Computed values

Formula; Symmetry; Case; Method; Remark; Work function [eV]
TlNiO3; Pnma; (100) surface, 8.0 Å film; PBEsol; doubtful; 6.05